rev-vdW-DF2 predicts that monoclinic ZrPt2SSe5 (space group Cm) (remark: doubtful: the gap is so narrow that the bands may be inverted) has a mean electron effective mass of 0.35 electron masses. r2SCAN+U predicts that trigonal strontium manganese molybdenum oxide (Sr3Mn2MoO9) (space group P-3m1) has a mean Bader basin volume (Sr) of 15.8 Å³, a mean Bader basin volume (Mn) of 7.5 Å³, a mean Bader basin volume (Mo) of 8.1 Å³ and a mean Bader basin volume (O) of 12.5 Å³. r2SCAN meta-GGA gives monoclinic Ba2Ru2As2N (space group C2/m) a bulk modulus of 74 GPa. r2SCAN+rVV10 gives monoclinic barium cadmium antimonide (BaCdSb) (space group C2/m) a nearest neighbours (Cd–Cd) of 2.87 Å, a nearest neighbours (Cd–Sb) of 2.95 Å and a nearest neighbours (Ba–Sb) of 3.46 Å. r2SCAN+U predicts that tetragonal cobalt iridium oxide (Co2IrO6) (space group P4_2/mnm) has a gap slope with pressure of -3.1 meV/GPa, a calculated gap slope with log volume of 0.81 eV, a calculated least direct gap slope with log volume of 0.70 eV, a log moment slope with log volume of 1.91 and a hydrostatic bulk modulus of 264 GPa. r2SCAN meta-GGA gives cuspidine-type Gd4Ga2O9 a mean on site force constant (Gd) of 208 N/m, a mean on site force constant (Ga) of 392 N/m and a mean on site force constant (O) of 192 N/m. r2SCAN meta-GGA gives cubic intermetallic RhCu7 (space group Fm-3m) (remark: metallic, and in good metals electrons carry most of the heat) an electronic thermal conductivity by Wiedemann Franz at 300 K of 120 W/(m K), a bulk over shear modulus of 3.11, a longitudinal sound speed of 5.11 km/s, a transverse sound speed of 2.42 km/s, a mean sound speed of 2.72 km/s, a Debye temperature of 356 K and a minimum lattice thermal conductivity of 1.1 W/(m K). PBE0 gives a Na substitutional on Mg adjacent to a Sc substitutional on Mg in rock-salt magnesium monoxide (remark: at or just beyond a band edge in HSE06) a transition level above valence band (0/-1) of 7.04 eV and a transition level below conduction band (0/-1) of 0.23 eV. r2SCAN meta-GGA predicts that RbAu3Ga2 (space group Pnma) has a unscreened plasma energy of free electrons of 2.98 eV, a least unscreened plasma energy over polarisations of 2.03 eV, a lowest plasmon of 9.00 eV, a plasmonic quality −ε1/ε2 at 633 nm of 0.16, a sunlight absorbed by an opaque piece of 40 % and a daylight through a 10 nm film of 27 %. In experiments on LiYF4 (I41/a), the band gap is 10.0 eV (scheelite). G0W0 from r2SCAN, plus r2SCAN's shift by spin-orbit coupling gives tetragonal lithium yttrium tetrafluoride (space group I4_1/a) (on the r2SCAN structure) a calculated band gap of 12.51 eV. r2SCAN meta-GGA gives tetragonal cobalt aluminum germanide (Co6AlGe) (space group P4/mmm) a strain at the best match to InP(001) that keeps its symmetry of 4.6 %, a smallest cell that fits InP(001) within 2% of 140 Å², a strain at the best simple match to InP(001) that keeps its symmetry of 4.6 % and a strain at the best simple match to InP(001) of 4.6 %. r2SCAN+rVV10 gives monoclinic silver manganese telluride (Ag5MnTe6) (space group C2/m) a states at the Fermi level of 0.49 per eV per atom.